{"formula": "Na2BeSiSe4", "sg": "I-4", "xc": "r2SCAN meta-GGA", "E_above_hull [meV per atom]": 26, "cohesive energy [eV/atom]": 3.56, "ρ_calc [g/cm3]": 3.53}
{"formula": "CrGaMgS4", "sg": "Imma", "xc": "r2SCAN meta-GGA", "E_above_hull [meV per atom]": 60, "cohesive energy [eV/atom]": 3.94, "ρ_calc [g/cm3]": 3.39}
{"formula": "V2Mg4O9", "sg": "P-3c1", "xc": "r2SCAN meta-GGA", "E_above_hull [meV per atom]": 70, "cohesive energy [eV/atom]": 5.57, "ρ_calc [g/cm3]": 3.83}
{"formula": "C2H2AgClN2S2", "sg": "P212121", "xc": "r2SCAN+rVV10", "E_above_hull [meV per atom]": 237, "cohesive energy [eV/atom]": 4.09, "ρ_calc [g/cm3]": 2.90}
{"formula": "Rb3KW2S8", "sg": "P-3m1", "xc": "r2SCAN+rVV10", "E_above_hull [meV per atom]": 66, "cohesive energy [eV/atom]": 4.29, "ρ_calc [g/cm3]": 3.44, "SOC-corrected formation energy [eV/atom]": -1.085}
{"formula": "AuSrNaSe2", "sg": "P2/c", "xc": "r2SCAN+rVV10", "E_above_hull [meV per atom]": 30, "cohesive energy [eV/atom]": 3.80, "ρ_calc [g/cm3]": 5.74, "SOC-corrected formation energy [eV/atom]": -1.332}
{"formula": "NaTlMgCl6", "sg": "P-31c", "xc": "r2SCAN+rVV10", "E_above_hull [meV per atom]": 0.0, "cohesive energy [eV/atom]": 3.11, "ρ_calc [g/cm3]": 3.48, "SOC-corrected formation energy [eV/atom]": -1.634}
{"formula": "Sn12CaNa10", "sg": "I-43m", "xc": "r2SCAN meta-GGA", "E_above_hull [meV per atom]": 0.0, "cohesive energy [eV/atom]": 2.59, "ρ_calc [g/cm3]": 3.99, "SOC-corrected formation energy [eV/atom]": -0.328}